{"formula": "Ac6ReO12", "sg": "R-3", "xc": "r²SCAN", "magnetisation [T]": 0.035}
{"formula": "Ba2SrTaO6 (barium strontium tantalum oxide)", "sg": "C2/m, monoclinic", "xc": "r²SCAN", "magnetisation [T]": 0.071, "spin polarisation at Fermi level [%]": -100}
{"formula": "Al6Am4PoO12", "sg": "I-43m", "xc": "r²SCAN", "magnetisation [T]": 0.79}
{"formula": "LaFe2GeSi", "sg": "I4mm, tetragonal", "xc": "r²SCAN", "magnetisation [T]": 0.69, "spin polarisation at Fermi level [%]": -22}
{"formula": "Co-Pt compound Co2Pt", "sg": "Cm, monoclinic", "xc": "r²SCAN", "magnetisation [T]": 1.31, "spin polarisation at Fermi level [%]": -64}
{"formula": "CuZn2F8", "sg": "C2/m", "xc": "r²SCAN", "magnetisation [T]": 0.095, "spin polarisation at Fermi level [%]": 100}
{"formula": "YMnAl4", "sg": "Pmma", "xc": "r²SCAN", "magnetisation [T]": 0.19, "spin polarisation at Fermi level [%]": -68}
{"formula": "Hf-Cu-Al compound Hf2CuAl3", "sg": "R-3m, rhombohedral", "xc": "r²SCAN", "magnetisation [T]": 0.073, "spin polarisation at Fermi level [%]": -17}
{"formula": "BaLa2Ru", "sg": "R3m", "xc": "r²SCAN", "magnetisation [T]": 0.004}
{"formula": "Ba-Sr-Ca compound Ba3SrCa3", "sg": "P6/mmm, hexagonal", "xc": "r²SCAN", "magnetisation [T]": 0.004, "spin polarisation at Fermi level [%]": -4}
{"formula": "Sc5Bi2", "sg": "Cmcm", "xc": "r²SCAN", "magnetisation [T]": 0.046, "spin polarisation at Fermi level [%]": 13}
{"formula": "Ba5Bi2P (barium bismuth phosphide)", "sg": "C2/c, monoclinic", "xc": "r²SCAN+rVV10", "magnetisation [T]": 0.033}
{"formula": "Rb2CuV2O4(PO4)2", "sg": "P21/c, monoclinic", "xc": "r²SCAN+U", "magnetisation [T]": 0.043}
{"formula": "Cs2Pu2Cl7 (cesium plutonium chloride)", "sg": "Cmmm, orthorhombic", "xc": "r²SCAN+rVV10", "magnetisation [T]": 0.35, "spin polarisation at Fermi level [%]": 100}
{"formula": "HfMn10Si2 (hafnium manganese silicide)", "sg": "Cmcm, orthorhombic", "xc": "r²SCAN", "magnetisation [T]": 0.27, "spin polarisation at Fermi level [%]": 19}
{"formula": "K2NpPuS4 (potassium neptunium plutonium sulfide)", "sg": "P2/m, monoclinic", "xc": "r²SCAN+rVV10", "magnetisation [T]": 0.49}
{"formula": "CsMnF4 (cesium manganese fluoride)", "sg": "P4/n, tetragonal", "xc": "r²SCAN+U", "magnetisation [T]": 0.46}
{"formula": "Mn-Pd-Sn compound MnPd14Sn", "sg": "P4/mmm, tetragonal", "xc": "r²SCAN", "magnetisation [T]": 0.31, "spin polarisation at Fermi level [%]": -26}
{"formula": "Na16Ba6N", "sg": "Im-3m", "xc": "r²SCAN", "magnetisation [T]": 0.038, "spin polarisation at Fermi level [%]": 32}
{"formula": "Eu2Co(SO4)2(TeO3)2", "sg": "P-1, triclinic", "xc": "r²SCAN+U", "magnetisation [T]": 0.59, "spin polarisation at Fermi level [%]": 100}
{"formula": "MnPuO4 (manganese plutonium oxide)", "sg": "Cmmm, orthorhombic", "xc": "r²SCAN+U", "magnetisation [T]": 1.10, "spin polarisation at Fermi level [%]": 100}
{"formula": "MgV3O8", "sg": "P21/c", "xc": "r²SCAN+U", "magnetisation [T]": 0.078}
{"formula": "Mn-Ni-Ir compound Mn2Ni3Ir3", "sg": "Pmmm, orthorhombic", "xc": "r²SCAN", "magnetisation [T]": 0.90, "spin polarisation at Fermi level [%]": 40}
{"formula": "Pu3As2O2", "sg": "C2/m, monoclinic", "xc": "r²SCAN", "magnetisation [T]": 1.15, "spin polarisation at Fermi level [%]": 100}
{"formula": "Cs2CaPuBr6 (cesium calcium plutonium bromide)", "sg": "Fm-3m, cubic", "xc": "r²SCAN+rVV10", "magnetisation [T]": 0.18}
{"formula": "PuNi3-type ThFe3", "sg": "R-3m", "measured": "saturation moment per atom 1.03 μB (PuNi3 type, 0 K)", "xc": "r²SCAN", "magnetisation [T]": 1.16, "spin polarisation at Fermi level [%]": -45}
{"formula": "LaScTcO6", "sg": "C2", "xc": "r²SCAN", "magnetisation [T]": 0.097}
{"formula": "Ti3AsSe3", "sg": "P63/m, hexagonal", "xc": "r²SCAN", "magnetisation [T]": 0.068, "spin polarisation at Fermi level [%]": -21}
{"formula": "Li2PbPuCl8 (lithium lead plutonium chloride)", "sg": "P-1, triclinic", "xc": "r²SCAN+U", "magnetisation [T]": 0.14}
{"formula": "V-W-Mo compound V7W2Mo2", "sg": "C2/m, monoclinic", "xc": "r²SCAN", "magnetisation [T]": 0.12, "spin polarisation at Fermi level [%]": -25}
{"formula": "Cu4Mg2V6O21", "sg": "P1", "xc": "r²SCAN+U", "magnetisation [T]": 0.053}
{"formula": "WCo3Ni4", "sg": "I4/mmm", "xc": "r²SCAN", "magnetisation [T]": 0.85, "spin polarisation at Fermi level [%]": -48}